DFT results

When intermetallic Y5Al4 in No. 14 is calculated with r2SCAN, the elastic stiffness constant C44 is 31.4 GPa, the elastic stiffness constant C55 is 30.3 GPa, the elastic stiffness constant C66 is 38.9 GPa, the elastic stiffness constant C15 is -3.9 GPa, the elastic stiffness constant C25 is -6.7 GPa and the elastic stiffness constant C35 is 4.9 GPa.
We ran r2SCAN on strontium palladium tungsten oxide (SrPdWO6) in No. 149 and found that its elastic stiffness constant C11 is 208 GPa, its elastic stiffness constant C12 is 106 GPa, its elastic stiffness constant C13 is 66.0 GPa, its elastic stiffness constant C33 is 106 GPa, its elastic stiffness constant C44 is 40.4 GPa and its elastic stiffness constant C15 is -13.6 GPa.
We ran r2SCAN on TiTaAl in P63/mmc and found that its elastic stiffness constant C11 is 295 GPa, its elastic stiffness constant C12 is 103 GPa, its elastic stiffness constant C13 is 69.8 GPa, its elastic stiffness constant C33 is 332 GPa and its elastic stiffness constant C44 is 78.3 GPa.
We ran r2SCAN on intermetallic La3Mg3PdAu2 in No. 189 and found that its elastic stiffness constant C11 is 79.6 GPa, its elastic stiffness constant C12 is 44.8 GPa, its elastic stiffness constant C13 is 57.6 GPa, its elastic stiffness constant C33 is 83.5 GPa and its elastic stiffness constant C44 is 28.3 GPa.
When Cu2NiV3(PO4)6 in No. 1 is calculated with r2SCAN+U, the elastic stiffness constant C44 is 59.3 GPa, the elastic stiffness constant C55 is 51.1 GPa, the elastic stiffness constant C66 is 54.6 GPa, the elastic stiffness constant C14 is -4.8 GPa, the elastic stiffness constant C15 is -7.4 GPa and the elastic stiffness constant C16 is -12.5 GPa.
We ran r2SCAN on intermetallic Ag3Au4Ga in No. 139 and found that its elastic stiffness constant C11 is 143 GPa, its elastic stiffness constant C12 is 108 GPa, its elastic stiffness constant C13 is 116 GPa, its elastic stiffness constant C33 is 146 GPa, its elastic stiffness constant C44 is 41.3 GPa and its elastic stiffness constant C66 is 16.7 GPa.
We ran r2SCAN on Rb3Co(CN)6 in P21/c and found that its elastic stiffness constant C11 is 21.9 GPa, its elastic stiffness constant C12 is 15.2 GPa, its elastic stiffness constant C13 is 13.3 GPa, its elastic stiffness constant C22 is 27.6 GPa, its elastic stiffness constant C23 is 12.6 GPa and its elastic stiffness constant C33 is 35.7 GPa.
When V2Ga3 in P4/m is calculated with r2SCAN, the elastic stiffness constant C16 is -26.7 GPa.
We ran r2SCAN on KNaCuSi4O10 in P-1 and found that its elastic stiffness constant C11 is 177 GPa, its elastic stiffness constant C12 is 30.2 GPa, its elastic stiffness constant C13 is 37.0 GPa, its elastic stiffness constant C22 is 48.6 GPa, its elastic stiffness constant C23 is 24.7 GPa and its elastic stiffness constant C33 is 149 GPa.
We ran r2SCAN on intermetallic Tb4IrIn in No. 216 and found that its elastic stiffness constant C11 is 116 GPa, its elastic stiffness constant C12 is 45.8 GPa and its elastic stiffness constant C44 is 30.2 GPa.
We ran r2SCAN on intermetallic Mn5Fe2 in No. 15 and found that its elastic stiffness constant C11 is 129 GPa, its elastic stiffness constant C12 is 45.6 GPa, its elastic stiffness constant C13 is 103 GPa, its elastic stiffness constant C22 is 201 GPa, its elastic stiffness constant C23 is 31.9 GPa and its elastic stiffness constant C33 is 135 GPa.
When strontium lanthanum gold sulfide (SrLaAuS3) in No. 63 is calculated with r2SCAN (remark: elastically unstable), the elastic stiffness constant C44 is -3.0 GPa, the elastic stiffness constant C55 is 27.8 GPa and the elastic stiffness constant C66 is 33.6 GPa.
When intermetallic Sc3MgPt2 in No. 26 is calculated with r2SCAN, the elastic stiffness constant C11 is 127 GPa, the elastic stiffness constant C12 is 90.7 GPa, the elastic stiffness constant C13 is 84.9 GPa, the elastic stiffness constant C22 is 160 GPa, the elastic stiffness constant C23 is 70.6 GPa and the elastic stiffness constant C33 is 90.9 GPa.
When C12H12CuN2O6S in No. 15 is calculated with r2SCAN+rVV10, the elastic stiffness constant C44 is 3.0 GPa, the elastic stiffness constant C55 is 3.5 GPa, the elastic stiffness constant C66 is 3.2 GPa, the elastic stiffness constant C15 is -0.2 GPa, the elastic stiffness constant C25 is -2.8 GPa and the elastic stiffness constant C35 is -5.0 GPa.
When barium aluminum oxide (BaAl4O7) in No. 31 is calculated with r2SCAN, the elastic stiffness constant C44 is 37.9 GPa, the elastic stiffness constant C55 is 42.9 GPa and the elastic stiffness constant C66 is 30.6 GPa.
When intermetallic ScNi4Ga in No. 65 is calculated with r2SCAN, the elastic stiffness constant C44 is 53.3 GPa, the elastic stiffness constant C55 is 91.4 GPa and the elastic stiffness constant C66 is 70.7 GPa.
When C6H16Br4Cu2N2 in No. 14 is calculated with r2SCAN+rVV10, the elastic stiffness constant C46 is -2.8 GPa.
We ran r2SCAN on Fe3NiB2 in Fmm2 and found that its elastic stiffness constant C44 is 135 GPa, its elastic stiffness constant C55 is 156 GPa and its elastic stiffness constant C66 is 139 GPa.
When potassium silver thorium telluride (K2Ag2ThTe4) in No. 12 is calculated with r2SCAN+rVV10, the elastic stiffness constant C46 is 1.8 GPa.
When CaInGaBi in Pmmm is calculated with r2SCAN+rVV10, the elastic stiffness constant C44 is 21.8 GPa, the elastic stiffness constant C55 is 19.3 GPa and the elastic stiffness constant C66 is 16.7 GPa.
When Ti4CrRh3 in P4/mmm is calculated with r2SCAN, the elastic stiffness constant C11 is 217 GPa, the elastic stiffness constant C12 is 186 GPa, the elastic stiffness constant C13 is 137 GPa, the elastic stiffness constant C33 is 302 GPa, the elastic stiffness constant C44 is 64.5 GPa and the elastic stiffness constant C66 is 74.1 GPa.
We ran r2SCAN on lutetium indium oxide (LuInO3) in No. 185 and found that its elastic stiffness constant C11 is 237 GPa, its elastic stiffness constant C12 is 130 GPa, its elastic stiffness constant C13 is 120 GPa, its elastic stiffness constant C33 is 289 GPa and its elastic stiffness constant C44 is 73.1 GPa.
When Ni3Zn4 in P63/m is calculated with r2SCAN, the elastic stiffness constant C11 is 226 GPa, the elastic stiffness constant C12 is 122 GPa, the elastic stiffness constant C13 is 96.0 GPa, the elastic stiffness constant C33 is 284 GPa and the elastic stiffness constant C44 is 54.5 GPa.
When intermetallic TiIr4Al3 in No. 139 is calculated with r2SCAN, the elastic stiffness constant C11 is 395 GPa, the elastic stiffness constant C12 is 174 GPa, the elastic stiffness constant C13 is 195 GPa, the elastic stiffness constant C33 is 330 GPa, the elastic stiffness constant C44 is 131 GPa and the elastic stiffness constant C66 is 183 GPa.
When Zn2As2O7 in No. 15 is calculated with r2SCAN, the elastic stiffness constant C11 is 153 GPa, the elastic stiffness constant C12 is 70.6 GPa, the elastic stiffness constant C13 is 65.5 GPa, the elastic stiffness constant C22 is 170 GPa, the elastic stiffness constant C23 is 78.1 GPa and the elastic stiffness constant C33 is 139 GPa.
We ran r2SCAN on Co2SbTe3 in No. 6 and found that its elastic stiffness constant C46 is -3.6 GPa.
When indium gallium sulfide (InGaS2) in No. 15 is calculated with r2SCAN+rVV10, the elastic stiffness constant C11 is 42.5 GPa, the elastic stiffness constant C12 is 9.6 GPa, the elastic stiffness constant C13 is 30.9 GPa, the elastic stiffness constant C22 is 38.8 GPa, the elastic stiffness constant C23 is 17.5 GPa and the elastic stiffness constant C33 is 76.1 GPa.
We ran r2SCAN on NaB3O3(OH)4 in No. 15 and found that its elastic stiffness constant C11 is 95.7 GPa, its elastic stiffness constant C12 is 27.3 GPa, its elastic stiffness constant C13 is 9.7 GPa, its elastic stiffness constant C22 is 101 GPa, its elastic stiffness constant C23 is 20.3 GPa and its elastic stiffness constant C33 is 44.4 GPa.
When Pd2OF2 in No. 141 is calculated with r2SCAN, the elastic stiffness constant C11 is 102 GPa, the elastic stiffness constant C12 is 18.2 GPa, the elastic stiffness constant C13 is 38.1 GPa, the elastic stiffness constant C33 is 82.7 GPa, the elastic stiffness constant C44 is 6.3 GPa and the elastic stiffness constant C66 is 2.1 GPa.
We ran r2SCAN on lithium phosphide (LiP5) in No. 33 and found that its elastic stiffness constant C44 is 17.0 GPa, its elastic stiffness constant C55 is 37.5 GPa and its elastic stiffness constant C66 is 14.5 GPa.
We ran r2SCAN on Al2GeO5 in No. 63 and found that its elastic stiffness constant C44 is 83.1 GPa, its elastic stiffness constant C55 is 159 GPa and its elastic stiffness constant C66 is 92.3 GPa.
We ran r2SCAN on Li4Sr3Si2N6 in No. 12 and found that its elastic stiffness constant C46 is 12.2 GPa.